Simulation summary

crystal; space group; system; method; remark; result
Pd₇Se₂(100)/CsICl₂(011̄2) stack; -; -; r2SCAN+rVV10 with HSE06 band edges; this method failed a lab check: a barrier's change between two metals on one substrate; "n-type barrier height 2.58 eV; p-type barrier height 0.63 eV"
Tl2Np2HfS6; C2/m; 237Np Mössbauer spectrum; r2SCAN+rVV10; -; neptunium isomer shift referenced to NpAl₂ 19 mm/s